First-principles data

orthorhombic AgAl₃ in Pmmm; HSE06; unit cell volume (Z = 1) 66.88 Å³; volume per atom 16.72 Å³
CaCdBr4 in P2/m; PBE+D3(BJ); unit cell volume 182.6 Å³; number of formula units Z 1
HfP2O6F2 in P-3m1; r2SCAN+D3(BJ); unit cell volume (Z = 1) 149.0 Å³
GeC2O4 in C2/c; LDA; unit cell volume (Z = 4) 339.1 Å³
monoclinic Sr₃Zn₂As₄ in C2/m; r2SCAN; unit cell volume 449.3 Å³; number of formula units Z 2
InGa4N5 in Imm2; PBE; unit cell volume 250.9 Å³; number of atoms in the cell 20
YTl in R-3m; WC; unit cell volume (hexagonal axes, Z = 3) 158.4 Å³
triclinic CsSb₂S₄ in P1̄; r2SCAN; unit cell volume 419.2 Å³; number of atoms in the cell 14
wurtzite BP in P6₃mc; PBEsol; unit cell volume (4 atoms) 46.18 Å³
rhombohedral ScAs₃S₆ in R3m; PET-OMAD-S+D3(BJ) (machine-learned potential); unit cell volume (hexagonal axes) 569.2 Å³; number of formula units Z 3; volume per atom 18.97 Å³
hexagonal SrPtAs in P6₃/mmc; PET-OMAD-S (machine-learned potential); unit cell volume (Z = 2) 139.3 Å³; volume per atom 23.22 Å³
Sc4Ti2Sn3C3 in C2/c; r2SCAN; unit cell volume 813.6 Å³; number of formula units Z 4
trigonal Rb₃Cl₂ in P3̄m1; PBE; unit cell volume (5 atoms) 238.1 Å³; volume per atom 47.61 Å³
orthorhombic CsPO₃ in Pnma; r2SCAN+rVV10; unit cell volume (Z = 4) 379.8 Å³; volume per atom 18.99 Å³
orthorhombic V₃Ni₂Si₃ in Cmcm; PBE; unit cell volume (Z = 4) 405.1 Å³
cubic GaTaO₄ in F4̄3m; HSE06; unit cell volume (Z = 4) 599.1 Å³; volume per atom 24.96 Å³
trigonal CdZn₃Se₃Te in P3m1; Stillinger-Weber (force field); unit cell volume 201.9 Å³; number of formula units Z 1
monoclinic Co₇Sn₃ in C2/m; MACE-MPA-0 (machine-learned potential); unit cell volume (Z = 2) 268.3 Å³
tetragonal TiNbMoGe in P4mm; PET-OMat-S (machine-learned potential); unit cell volume (Z = 1) 65.18 Å³
tetragonal TeMoO₆ in P4/mbm; CHGNet 0.3.0 (machine-learned potential); unit cell volume (Z = 2) 219.8 Å³
Co in Fm-3m; PBE; unit cell volume (4 atoms) 44.08 Å³
Ba6CoNi2Ge3 in Cm; r2SCAN (remark: doubtful); unit cell volume 874.8 Å³; number of formula units Z 2
orthorhombic Ni₅Al₆ in Immm; r2SCAN+rVV10; unit cell volume 273.6 Å³; number of formula units Z 2; volume per atom 12.43 Å³
ZrCu6Al in P4/mmm; PBEsol; unit cell volume 105.3 Å³; number of formula units Z 1